Simulation summary

HSE06 gives cobalt(IV) fluoride (CoF4) in I41md a maximum magnetic moment on an individual atom of 0.79 μB, a net magnetization of 0.00 T and a ferromagnetic stabilization energy relative to the lowest competing magnetic order of 0.0 meV per magnetic atom.
PBEsol predicts that intermetallic ScCr4Fe8 in I4/mmm has a maximum magnetic moment on an individual atom of 1.08 μB, a net magnetization of 0.52 T, a magnitude of the spin polarization at the Fermi level of 18 % and a ferromagnetic stabilization energy relative to the lowest competing magnetic order of 5 meV per magnetic atom.
r2SCAN gives Mn3FeN in Pm-3m a maximum magnetic moment on an individual atom of 3.02 μB, a net magnetization of 0.00 T, a magnitude of the spin polarization at the Fermi level of 0.0 % and a ferromagnetic stabilization energy relative to the lowest competing magnetic order of -37.3 meV per magnetic atom.
r2SCAN gives TmMn2Ge (thulium manganese germanide) in Cmcm (remark: 4f moments left out) a maximum magnetic moment on an individual atom of 3.75 μB, a net magnetization of 0.00 T and a magnitude of the spin polarization at the Fermi level of 0.0 %.
r2SCAN+U gives Na2CuFeO4 (sodium copper iron oxide) in R-3m a maximum magnetic moment on an individual atom of 4.02 μB, a net magnetization of 0.42 T and a ferromagnetic stabilization energy relative to the lowest competing magnetic order of -2 meV per magnetic atom.
r2SCAN+rVV10 gives V4Ni5Sb5 (vanadium nickel antimonide) in I-4 (remark: the magnetic order is undecided) a maximum magnetic moment on an individual atom of 1.60 μB, a net magnetization of 0.00 T, a magnitude of the spin polarization at the Fermi level of 0.0 % and a ferromagnetic stabilization energy relative to the lowest competing magnetic order of -3 meV per magnetic atom.
r2SCAN+rVV10 predicts that Al3V(OH)12 in P1 (remark: the magnetic order is undecided) has a maximum magnetic moment on an individual atom of 1.53 μB.
r2SCAN predicts that Na4MgNi3O8 (sodium magnesium nickel oxide) in R-3m (remark: the magnetic order is undecided) has a maximum magnetic moment on an individual atom of 0.64 μB, a net magnetization of 0.15 T, a magnitude of the spin polarization at the Fermi level of 100 % and a ferromagnetic stabilization energy relative to the lowest competing magnetic order of 2 meV per magnetic atom.